DFT results

- Al4AgNi2Co (space group Pmmm): DFT-PBEsol total spin moment 0.44 μB/formula unit
- SbI4 (space group P-43m): r2SCAN+rVV10 magnetic moment 0.00 μB per formula unit
- LaBS3 (space group Pna21): DFT-HSE06 magnetic moment per formula unit 0.00 μB
- Pt2SiS6 (space group P-31m): HSE06+D3 total magnetic moment 0.00 μB/formula unit
- CsCl-type UAs: DFT-HSE06 total spin moment 2.96 μB per formula unit
- Ru2MnSc3 (space group P4/mmm): vdW-DF2 (remark: other calculations of this phase find no net moment) total spin moment per formula unit 2.69 μB
- BePt (space group Pnma): DFT-r2SCAN total spin moment 0.00 μB per formula unit
- SnGa4Se8 (space group R3m): HSEsol net magnetic moment 0.00 μB per formula unit